Computed values

With GGA-PBEsol, we obtain for orthorhombic Ba₂CuIrGe₆ (barium copper iridium germanide) in Amm2, No. 38 a unit-cell volume (20 atoms) of 414.3 Å³.
With HSE06+D3(BJ), we obtain for triclinic BiSb₃S₄Br₄ in P1, No. 1 a unit-cell volume of 308.3 Å³ and a number of atoms in the cell of 12.
With HSE, we obtain for tetragonal intermetallic InGa₂ in I4/mmm, No. 139 (remark: doubtful: it relaxed to a cell whose proportions differ from the given one's by over 8%) a volume of the conventional unit cell of 127.0 Å³ and a number of atoms in the cell of 6.
Calculations on SrMn2As2 in P-3m1 with PBE+D3 yield a cell volume V (5 atoms) of 107.2 Å³.
Calculations on triclinic BaScV₂O₆ (barium scandium vanadium oxide) in P-1, No. 2 with PBE+U yield a unit cell volume of 246.2 Å³ and a number of formula units Z of 2.
Calculations on Ba2InTaO6 in P4/mmm with TPSS yield a unit cell volume (10 atoms) of 146.0 Å³.
Calculations on cristobalite-like BPO₄ with PBE+D3 yield a unit-cell volume (Z = 2) of 126.9 Å³.
Calculations on C15 HfCr₂ with r²SCAN yield a cell volume (Z = 8) of 348.0 Å³.
Calculations on orthorhombic Ti₄N (titanium nitride) in Cmce, No. 64 with r²SCAN yield a unit cell volume of 294.2 Å³ and a number of atoms in the cell of 20.
With r2SCAN+rVV10, we obtain for LaInI in R-3m a cell volume (hexagonal axes) of 656.6 Å³, a number of formula units Z of 6 and a volume per atom of 36.48 Å³.
With PBE0, we obtain for orthorhombic CaPbO₃ (calcium lead oxide) in Pnma, No. 62 a unit-cell volume of 270.4 Å³ and a number of formula units Z of 4.
Calculations on trigonal Li₃Ag₃PAs in P3m1, No. 156 with GGA-PBEsol yield a unit cell volume of 130.3 Å³, a number of atoms in the cell of 8 and a volume per atom of 16.29 Å³.
With MS2, we obtain for scheelite LiLuF₄ a cell volume V of 275.5 Å³ and a number of atoms in the cell of 24.
With PET-OMat-S (machine-learned potential), we obtain for rhombohedral Ga₄As₃ (gallium arsenide) in R-3m, No. 166 a cell volume V (hexagonal axes) of 419.9 Å³ and a number of atoms in the cell of 21.
Calculations on tetragonal ZrZn₂Sb (zirconium zinc antimonide) in I-4m2, No. 119 with GGA-PBEsol yield a cell volume V (Z = 2) of 144.1 Å³ and a volume per atom of 18.02 Å³.
With r2SCAN+D3(BJ)-ATM, we obtain for monoclinic AlInNb₂O₈ (aluminum indium niobium oxide) in P2, No. 3 a volume of the unit cell (12 atoms) of 132.1 Å³ and a volume per atom of 11.01 Å³.
With r²SCAN, we obtain for rhombohedral Ni₄Ga₃Si (nickel gallium silicide) in R3, No. 146 a cell volume (hexagonal axes) of 286.1 Å³, a number of atoms in the cell of 24 and a volume per atom of 11.92 Å³.
Calculations on trigonal Cu₂AuCl₃ (copper gold chloride) in P-3m1, No. 164 with PET-OMAD-S (machine-learned potential) yield a cell volume V of 101.2 Å³ and a number of atoms in the cell of 6.
With r²SCAN, we obtain for tetragonal ZrNi₂Si₂ (zirconium nickel silicide) in I4/mmm, No. 139 a unit cell volume (10 atoms) of 135.6 Å³.
With PBE+U, we obtain for cubic intermetallic Gd₁₂Ni₆Pb in Im-3, No. 204 a unit cell volume of 965.6 Å³ and a number of formula units Z of 2.
With MACE-MPA-0 (machine-learned potential), we obtain for Ca2AgHgAs2 in P-6m2 a unit cell volume (Z = 1) of 143.8 Å³.
Calculations on monoclinic YCuF₅ (yttrium copper fluoride) in C2/c, No. 15 with r²SCAN yield a conventional cell volume of 404.0 Å³ and a number of formula units Z of 4.
With r²SCAN, we obtain for tetragonal YPt₇Sb₂P₂ in I4/mmm, No. 139 a unit cell volume of 456.7 Å³ and a number of formula units Z of 2.
With LAK, we obtain for trigonal Ga₂AlPSb₂ in P3m1, No. 156 a cell volume V (Z = 1) of 164.5 Å³.
With GGA-PBEsol, we obtain for tetragonal Tc₄GeSi in P4/mmm, No. 123 a volume of the unit cell of 80.46 Å³ and a number of formula units Z of 1.
With HSE, we obtain for monoclinic Ag₂Sb₂MnTe₆ in C2/m, No. 12 a cell volume (22 atoms) of 636.9 Å³ and a volume per atom of 28.95 Å³.
Calculations on BaSrTi2O6 in P4mm with CHGNet 0.3.0 (machine-learned potential) yield a conventional cell volume (10 atoms) of 129.1 Å³ and a volume per atom of 12.91 Å³.
Calculations on MnAl6Sn2 in P-62m with r²SCAN yield a cell volume of 166.0 Å³, a number of formula units Z of 1 and a volume per atom of 18.44 Å³.
Calculations on tetragonal YAl₃S₆ (yttrium aluminum sulfide) in I4₁/acd, No. 142 with r2SCAN+rVV10 yield a volume of the conventional unit cell of 3194 Å³ and a number of formula units Z of 16.
With HSE, we obtain for tetragonal FePtP (iron platinum phosphide) in P4/nmm, No. 129 a volume of the unit cell (6 atoms) of 74.71 Å³ and a volume per atom of 12.45 Å³.
With EAM (force field), we obtain for orthorhombic intermetallic ZrW₃ in Immm, No. 71 a unit cell volume (Z = 2) of 135.3 Å³ and a volume per atom of 16.91 Å³.
With GGA-PBEsol, we obtain for monoclinic K₂LiYb₃S₆ (potassium lithium ytterbium sulfide) in C2/m, No. 12 a unit-cell volume (24 atoms) of 554.1 Å³ and a volume per atom of 23.09 Å³.